YMgGa (P-62m) | DFT-r2SCAN | electrons per atom (filled shells, Y 4d): 2.1 | band centre from the Fermi level (filled shells, Y 4d): -1.94 eV | electrons per atom (filled shells, Ga 4s): 1.3 | band centre from the Fermi level (filled shells, Ga 4s): -6.54 eV | electrons per atom (filled shells, Ga 4p): 3.1 | band centre from the Fermi level (filled shells, Ga 4p): -1.98 eV
CrTiTaO₆ (P-31c) | r2SCAN+U | electrons per atom (filled shells, Cr 3d): 4.0 | band centre from the valence band top (filled shells, Cr 3d): -2.20 eV | electrons per atom (filled shells, Ti 3d): 1.9 | band centre from the valence band top (filled shells, Ti 3d): -3.77 eV | electrons per atom (filled shells, Ta 5d): 2.3 | band centre from the valence band top (filled shells, Ta 5d): -4.37 eV